Calculated properties

We ran r2SCAN+rVV10 on AuScS2 (space group P63/mmc) (remark: with spin-orbit coupling) and found that its decomposition energy ΔE_d (compound minus competing phases) is 51 meV atom⁻¹.

When Ag2TiNbS4 (space group P3) is calculated with r2SCAN+rVV10, the decomposition energy ΔE_d (compound minus competing phases) is 11 meV atom⁻¹ and the DOS(E_F) is 0.17 per eV per atom.

We ran r2SCAN+U on cubic CaCu₃O₄ (space group Pm-3n) and found that its decomposition energy ΔE_d (compound minus competing phases) is -10 meV atom⁻¹.

We ran r²SCAN on cubic TaNiGa (space group F-43m) and found that its decomposition energy ΔE_d (compound minus competing phases) is -2 meV atom⁻¹.

When rhombohedral Gd₁₆Bi₁₅SbO₄₈ (space group R3) is calculated with r²SCAN (remark: with spin-orbit coupling), the decomposition energy ΔE_d (compound minus competing phases) is 109 meV atom⁻¹.

When ZrSnTe4 (space group Cmc21) is calculated with vdW-DF3-opt2 (remark: with spin-orbit coupling), the decomposition energy ΔE_d (compound minus competing phases) is 41 meV atom⁻¹.